Task: estimate the MACE-MPA-0 (machine-learned potential) result for orthorhombic PdAg2O2 (No. 71).
Answer: volume of the conventional unit cell 144.0 Å³, number of formula units Z 2 and volume per atom 14.40 Å³